| Crystal | Space group | Theory | Energy above the hull (EAH) [meV atom⁻¹] | Cohesion energy [eV per atom] | D(EF) [per eV per atom] | γ_band [mJ/(mol K²)] | Density [g/cm³] |
|---|---|---|---|---|---|---|---|
| Ba2CuP2 | C2/m | r²SCAN+rVV10 | 27 | 4.14 | 0.02 | 0.30 | 5.18 |